Computed values

Crystal	Symmetry	Functional	Result
Y2In2SeS3	No. 156	r²SCAN+rVV10	volume of the conventional unit cell 207.4 Å³; number of formula units Z 1
Hf2IrGe	No. 11	r2SCAN meta-GGA	volume of the conventional unit cell 150.0 Å³; number of atoms in the cell 8
C18H10Cl2N4O4	No. 2	r²SCAN+rVV10	volume of the conventional unit cell 392.2 Å³; number of atoms in the cell 38
Sc2InN	No. 12	r²SCAN+D3(BJ)	volume of the conventional unit cell 134.7 Å³; number of formula units Z 2; volume per atom 16.84 Å³
BaTa12S8	No. 5	r2SCAN meta-GGA	volume of the conventional unit cell 861.0 Å³; number of formula units Z 2
AlGa3Sb4	Cm	PET-OMAD-S (machine-learned potential)	volume of the conventional unit cell (16 atoms) 458.5 Å³
Ag2CrO5	No. 12	r2SCAN meta-GGA	volume of the conventional unit cell 499.8 Å³; number of formula units Z 4
Ca2Ir2ZnSi	P4mm	r2SCAN meta-GGA	volume of the conventional unit cell 123.4 Å³; number of atoms in the cell 6